Compound  Symmetry  Functional  Pugh's ratio B/G  Longitudinal elastic wave velocity (vl) [km/s]  S-wave velocity VS [km/s]  Debye-averaged speed of sound [km/s]  Debye temperature [K]  Minimum lattice thermal conductivity [W/m·K]
InGeSe3  P-31m  r²SCAN+rVV10  1.80  3.19  1.80  2.00  202  0.43